Calculated properties

crystal & symmetry & method & remark & result \\
\hline
Al$_2$In$_3$ScN$_6$ & Cm & GGA-PBEsol & - & unit cell volume (Z = 2) 323.3 Å³ \\
SnPd$_2$Na$_2$ & P$\bar{3}$m1 & r²SCAN & - & unit cell volume 108.7 Å³; number of formula units Z 1 \\
triclinic gadolinium pyrosilicate & - & r²SCAN & - & unit cell volume (Z = 4) 542.5 Å³; volume per atom 12.33 Å³ \\
Hg$_2$Cd$_2$SeS$_2$Te & Pm & PET-OMat-S (machine-learned potential) & - & unit cell volume 238.7 Å³; number of formula units Z 1 \\
Al$_3$Ga$_4$Sb$_3$As$_4$ & R3m & PET-MAD-S 1.6 (machine-learned potential) & - & unit cell volume (hexagonal axes, Z = 3) 1070 Å³; volume per atom 25.49 Å³ \\
Pt2Co4Ni3IrAl10 & Cm & r²SCAN & doubtful & unit cell volume 500.3 Å³; number of formula units Z 2; volume per atom 12.51 Å³ \\
Zn$_4$Cd$_2$S$_5$Te & P3 & r²SCAN & - & unit cell volume (Z = 1) 272.9 Å³; volume per atom 22.74 Å³ \\
SrBa$_5$O$_6$ & C2/m & r²SCAN & - & unit cell volume (24 atoms) 494.2 Å³ \\
Ru$_2$B$_3$ & R$\bar{3}$m & r²SCAN & - & unit cell volume (hexagonal axes, 15 atoms) 140.4 Å³; volume per atom 9.360 Å³ \\
Zr$_4$PN$_3$ & Pm$\bar{3}$m & PET-OMAD-S (machine-learned potential) & - & unit cell volume (Z = 1) 107.8 Å³; volume per atom 13.48 Å³ \\
AuCuPdTi & I$\bar{4}$m2 & r²SCAN & - & unit cell volume 118.5 Å³; number of atoms in the cell 8 \\
Zn$_9$Cu$_3$Ti & C2/m & r²SCAN & - & unit cell volume 355.7 Å³; number of atoms in the cell 26; volume per atom 13.68 Å³ \\
ZnSc$_2$GeN$_4$ & I$\bar{4}$ & HSE06 & - & unit cell volume (16 atoms) 205.6 Å³; volume per atom 12.85 Å³ \\
CaAu2Se2 & P-3m1 & OFR2 & - & unit cell volume 117.9 Å³; number of formula units Z 1 \\
Sn$_3$SSe$_2$ & I4/mmm & PET-OMat-S (machine-learned potential) & - & unit cell volume 322.4 Å³; number of atoms in the cell 12 \\
Al$_4$Cu$_3$Ni & Im$\bar{3}$m & r²SCAN & - & unit cell volume 200.8 Å³; number of formula units Z 2 \\